* ScCoAs in P-62m: r2SCAN cell volume V (Z = 3) 136.1 Å³, volume per atom 15.12 Å³
* Mg7TcBe8Si16P32 in P1: r2SCAN unit cell volume 1192 Å³, number of atoms in the cell 64
* Sc2Sn in P63/mmc: HISS volume of the unit cell 134.7 Å³, number of atoms in the cell 6, volume per atom 22.44 Å³
* Ta2MoB2 in P4/mbm: r2SCAN volume of the conventional unit cell 121.2 Å³, number of formula units Z 2